Computed values

monoclinic Ba$_{7}$Lu$_{3}$Bi$_{5}$O$_{24}$ (barium lutetium bismuth oxide) (P2$_{1}$/m) | DFT (r2SCAN) | E$_{f}$ -2.37 eV per atom
CsFeCrCl6 (C2) | r2SCAN+U+rVV10 shifted to the HSE06 gap | refractive index at 589 nm at 3° to the c axis 1.79 | refractive index n along [010] at λ = 589 nm 1.82 | refractive index nearly perpendicular to (100) at a wavelength of 589 nm 1.83
trigonal As$_{2}$BiCs$_{3}$O$_{8}$ (P$\bar{3}$m1) | r2SCAN shifted to the HSE06 gap+SOC | long-wavelength limit of the optical refractive index n$_{∞}$ 1.82 | ion-clamped dielectric constant 3.31 | 589 nm refractive index 1.86 | birefringence Δn at long wavelengths 0.005 | Δn at 589 nm 0.004 | reciprocal dispersive power 28
trigonal Br$_{6}$NaRbTe (P312) | r2SCAN shifted to the HSE06 gap+SOC | long-wavelength limit of the optical refractive index n$_{∞}$ 2.05 | ion-clamped dielectric constant 4.22 | 589 nm refractive index 2.24 | birefringence Δn at long wavelengths 0.002 | Δn at 589 nm 0.015 | reciprocal dispersive power 5.8
cubic Fe$_{13}$Ge$_{3}$ (iron germanide) (Pm$\bar{3}$m), (210) slab | DFT (r2SCAN) | specific surface energy 2.02 J m⁻²
hexagonal Au$_{2}$Zn$_{3}$Sn$_{2}$ intermetallic (P6$_{3}$/mmc) | DFT (r2SCAN) | resistivity–mean free path product along the worst axis 14.4 ×10⁻¹⁶ Ω m²
monoclinic Ag$_{4}$P$_{2}$S$_{7}$ (C2/c), substitutional oxygen impurity at the sulfur site, site 4e at 0 -0.0 0.25, in the growth that favours it most | r2SCAN with HSE06 band edges (remark: further charges may be stable) | defect formation energy ΔH$_{D}$,q (q = 0, E$_{F}$ = E$_{V}$) 0.07 eV
TaRhNi4 (F-43m), neutral Ni vacancy, 24-atom cell | DFT (LDA) | density of electronic states g(E) within roughly 0.4 eV on either side of the Fermi level 1.257 states/eV per atom